DFT results

| Compound | Method | Remark | Result |
|---|---|---|---|
| orthorhombic Cu2SnTe3(010)/zircon-type ZrSiO4(100) | r2SCAN+rVV10 with HSE06 band edges | this method failed a lab check: a barrier's change between two metals on one substrate | Schottky barrier to the conduction band 2.29 eV; Schottky barrier to the valence band 4.20 eV |
| anti-cotunnite magnesium stannide | r2SCAN meta-GGA | - | Drude plasma energy ħΩ_p 3.10 eV; r.m.s. Fermi speed 6.42 ×10⁵ m/s; electrical resistivity times electron MFP 35.2 ×10⁻¹⁶ Ω m²; smallest principal plasma frequency 2.71 eV; ωp,max 3.31 eV; resistivity × MFP along the best axis 31.6 ×10⁻¹⁶ Ω m² |